Calculated properties

| formula | symmetry | theory | cell volume [Å³] | number of atoms in the cell |
|---|---|---|---|---|
| Ti₁₆Cu₁₁P₁₆S₈ | P-3m1 | r²SCAN | 785.4 | 51 |